Calculated properties

According to r2SCAN+U, Bi2FeSbO8 (space group Cmmm) has an energy above hull of 124 meV/atom, a states at Fermi level of 0.22 per eV per atom, an unenhanced Sommerfeld coefficient of 6.1 mJ/(mol K²), a density of 7.60 g/cm³ and a formation energy with spin-orbit coupling of -1.250 eV/atom.
According to r²SCAN, TlCu2MnS4 (space group I-42m) has an energy above hull of 30 meV/atom, a cohesive energy of 3.62 eV/atom, a states at Fermi level of 0.37 per eV per atom, an unenhanced Sommerfeld coefficient of 6.88 mJ/(mol K²), a density of 5.21 g/cm³ and a formation energy with spin-orbit coupling of -0.503 eV/atom.
At the r²SCAN level, Ho6Ni2Sn (space group Immm) (remark: 4f levels left out) shows an energy above hull of 34 meV/atom, a states at Fermi level of 0.80 per eV per atom, an unenhanced Sommerfeld coefficient of 17.10 mJ/(mol K²), a density of 9.14 g/cm³ and a formation energy with spin-orbit coupling of -0.445 eV/atom.
At the r²SCAN level, ThSiO4 (space group I41/amd) shows an isochoric heat capacity (50 K) of 15.0 J/(mol K), an isochoric heat capacity (100 K) of 43.2 J/(mol K), an isochoric heat capacity (200 K) of 82.2 J/(mol K), an isochoric heat capacity (298 K) of 105.0 J/(mol K), an isochoric heat capacity (600 K) of 133.8 J/(mol K) and an isochoric heat capacity (1000 K) of 143.4 J/(mol K).
Experimentally, CeCoIn5 (P4/mmm) has a Sommerfeld coefficient of 289.8 mJ/(mol K²). At the r²SCAN level, CeCoIn5 (space group P4/mmm) shows an energy above hull of 0.0 meV/atom, a cohesive energy of 3.29 eV/atom, a states at Fermi level of 0.47 per eV per atom, an unenhanced Sommerfeld coefficient of 7.70 mJ/(mol K²) and a density of 7.98 g/cm³.
According to r²SCAN, La21Cr8C12Sb7 (space group Fm-3m) has an energy above hull of 0.0 meV/atom, a cohesive energy of 5.26 eV/atom, a states at Fermi level of 0.64 per eV per atom, an unenhanced Sommerfeld coefficient of 72.5 mJ/(mol K²), a density of 6.32 g/cm³ and a formation energy with spin-orbit coupling of -0.682 eV/atom.
According to r2SCAN+rVV10, C8H8Br2 (space group P21/c) has a vibrational entropy (50 K) of 38 J/(mol K), a vibrational entropy (100 K) of 83 J/(mol K), a vibrational entropy (200 K) of 160 J/(mol K), a vibrational entropy (298 K) of 225 J/(mol K), a vibrational entropy (600 K) of 385 J/(mol K) and a vibrational entropy (1000 K) of 547 J/(mol K).
At the a learned potential, harmonic, on a structure that the potential relaxed and DFT didn't level, Ca15SnC16N32 (space group R3m) shows a ratio of the lowest phonon gap's upper edge to its lower (1 if there is no gap) by a learned potential of 1.58, a zero-point energy by a learned potential of 101.6 meV per atom and a vibrational entropy at 298 K by a learned potential of 1158 J/(mol K).
At the r2SCAN+rVV10 level, Ca6TeSe5 (space group C2/m) shows a vibrational entropy (50 K) of 41 J/(mol K), a vibrational entropy (100 K) of 145 J/(mol K), a vibrational entropy (200 K) of 314 J/(mol K), a vibrational entropy (298 K) of 425 J/(mol K), a vibrational entropy (600 K) of 629 J/(mol K) and a vibrational entropy (1000 K) of 781 J/(mol K).
According to PBEsol+DMFT, PrCo2B2 (space group I4/mmm) has an electronic heat capacity coefficient γ of 4.680 mJ/(mol K²).
According to r²SCAN, SmRhSi3 (space group I4mm) has an energy above hull of 0.0 meV/atom, a states at Fermi level of 0.31 per eV per atom, an unenhanced Sommerfeld coefficient of 3.65 mJ/(mol K²) and a density of 6.51 g/cm³.
At the r²SCAN level, Au2Al2Sn (space group P63/mmc) shows an energy above hull of 9 meV/atom, a cohesive energy of 3.79 eV/atom, a states at Fermi level of 0.25 per eV per atom, an unenhanced Sommerfeld coefficient of 3.00 mJ/(mol K²), a density of 9.46 g/cm³ and a formation energy with spin-orbit coupling of -0.367 eV/atom.
At the r²SCAN level, Heusler Co2FeSn (space group Fm-3m) shows an energy above hull of 59 meV/atom, a cohesive energy of 4.40 eV/atom, a states at Fermi level of 0.14 per eV per atom, an unenhanced Sommerfeld coefficient of 1.36 mJ/(mol K²), a density of 9.17 g/cm³ and a formation energy with spin-orbit coupling of -0.050 eV/atom.
According to r²SCAN, Zr2AuZn (space group Amm2) has an energy above hull of 43 meV/atom, a cohesive energy of 4.49 eV/atom, a states at Fermi level of 0.93 per eV per atom, an unenhanced Sommerfeld coefficient of 8.72 mJ/(mol K²), a density of 9.45 g/cm³ and a formation energy with spin-orbit coupling of -0.446 eV/atom.
According to r2SCAN+rVV10, amorphous aluminum hafnium silicon oxide (Al0.76Hf0.12Si0.12O1.62) (remark: a learned potential made the glass) has a vibrational entropy at 300 K of 1.67 k_B per atom and a zero-point energy of 90.1 meV/atom.
According to GGA-PBEsol, MgTi2Sn (space group P4/mmm) has a lowest optical phonon at the zone centre (negative if imaginary) of 168.9 cm⁻¹, a mean linear thermal expansion coefficient at 300 K of 11.48 10⁻⁶/K, a mean Grüneisen parameter at 300 K of 1.552, a heat capacity at constant pressure at 300 K of 96.84 J/(mol K) and an entropy at 298.15 K of 122.64 J/(mol K).
At the r²SCAN level, NiIr2Ga3 (space group P4/mmm) shows an energy above hull of 37 meV/atom, a cohesive energy of 4.97 eV/atom, a states at Fermi level of 0.31 per eV per atom, an unenhanced Sommerfeld coefficient of 4.38 mJ/(mol K²), a density of 13.64 g/cm³ and a formation energy with spin-orbit coupling of -0.384 eV/atom.
According to PBEsol+DMFT, Zr2CoNi (space group P21/m) (at 8 gigapascals) has an electronic heat capacity coefficient γ of 8.948 mJ/(mol K²).
At the r2SCAN, harmonic level, Zn2GaO2N (space group P63mc) shows a ratio of the lowest phonon gap's upper edge to its lower (1 if there is no gap) by r2SCAN of 1.15, a zero-point energy by r2SCAN of 65.5 meV per atom and a vibrational entropy at 298 K by r2SCAN of 119.4 J/(mol K).
According to r²SCAN, SrNiAl4Si2 (space group P4/mmm) has an energy above hull of 6 meV/atom, a cohesive energy of 4.19 eV/atom, a states at Fermi level of 0.21 per eV per atom, an unenhanced Sommerfeld coefficient of 4.00 mJ/(mol K²) and a density of 3.65 g/cm³.
According to PBEsol+DMFT, CoNi2InSb (space group P-6m2) (-1.5% [1-100] uniaxial strain) has an electronic heat capacity coefficient γ of 17.305 mJ/(mol K²).
According to r²SCAN, Zr2Pt3Au3 (space group R32) has an energy above hull of 60 meV/atom, a cohesive energy of 5.62 eV/atom, a states at Fermi level of 0.41 per eV per atom, an unenhanced Sommerfeld coefficient of 7.84 mJ/(mol K²), a density of 15.96 g/cm³ and a formation energy with spin-orbit coupling of -0.775 eV/atom.
At the r²SCAN level, BaNi4As2 (space group R-3m) shows an energy above hull of 58 meV/atom, a cohesive energy of 4.26 eV/atom, a states at Fermi level of 0.55 per eV per atom, an unenhanced Sommerfeld coefficient of 9.10 mJ/(mol K²) and a density of 7.54 g/cm³.
According to PBEsol+DMFT, Cu2TiAs2 (space group P-3m1) (on the lattice of Cu2HfAs2) has an electronic heat capacity coefficient γ of 3.985 mJ/(mol K²).
At the PBEsol+DMFT level, Ti3Nb3Ir2 (space group Pmm2) shows an electronic heat capacity coefficient γ of 18.600 mJ/(mol K²).
At the PBEsol+DMFT level, ordered Hf0.5Zr0.5MoS2Se2 (space group C2/m) shows an electronic heat capacity coefficient γ of 4.026 mJ/(mol K²).
At the r²SCAN level, Mg6IrCu5 (space group Cmmm) shows an energy above hull of 83 meV/atom, a cohesive energy of 3.19 eV/atom, a states at Fermi level of 0.34 per eV per atom, an unenhanced Sommerfeld coefficient of 9.7 mJ/(mol K²), a density of 6.01 g/cm³ and a formation energy with spin-orbit coupling of -0.116 eV/atom.
At the PBEsol+DMFT level, SiPdGe (space group P-62m) shows an electronic heat capacity coefficient γ of 3.135 mJ/(mol K²).
At the PBEsol+DMFT level, CaLaCoCu (space group Amm2) shows an electronic heat capacity coefficient γ of 9.300 mJ/(mol K²).
At the r2SCAN+rVV10 level, BaTiSe3 (space group Cmc21) shows an energy above hull of 0.0 meV/atom, a cohesive energy of 4.83 eV/atom, a states at Fermi level of 0.05 per eV per atom, an unenhanced Sommerfeld coefficient of 0.65 mJ/(mol K²) and a density of 5.43 g/cm³.
At the r²SCAN level, Sr3Au2Ga4 (space group C2/m) shows an energy above hull of 23 meV/atom, a cohesive energy of 3.28 eV/atom, a states at Fermi level of 0.46 per eV per atom, an unenhanced Sommerfeld coefficient of 9.81 mJ/(mol K²), a density of 6.80 g/cm³ and a formation energy with spin-orbit coupling of -0.671 eV/atom.
According to r2SCAN+rVV10, harmonic, Ca5ZnO6 (space group C2/m) has a ratio of the lowest phonon gap's upper edge to its lower (1 if there is no gap) by r2SCAN of 1, a zero-point energy by r2SCAN of 53.9 meV per atom and a vibrational entropy at 298 K by r2SCAN of 259 J/(mol K).